Simulation summary

[r²SCAN+rVV10] tetragonal Rb10O3Br4 in I4/mmm: energy above hull (E_hull) = 19 meV/atom, cohesive energy = 2.87 eV per atom, volumetric mass density = 3.59 g/cm³
[r2SCAN] tetragonal Cu3SbTe4(110) surface in I-42m: surface energy = 0.3 J/m2
[rev-vdW-DF2] HfPdGa2 in P4/mmm: wavenumber of the lowest-lying optical phonon at the Brillouin zone centre (negative if imaginary) = 96.07 1/cm
[r²SCAN+rVV10] amorphous Si90La10 oxide (remark: a learned potential made the glass; the cells have voids): Cahill-Pohl lower limit to the thermal conductivity at room temperature = 0.95 W m⁻¹ K⁻¹, Cahill–Pohl κ_min(T → ∞) = 1.1 W m⁻¹ K⁻¹, longitudinal acoustic velocity = 5.19 km/s, transverse speed of sound = 3.16 km/s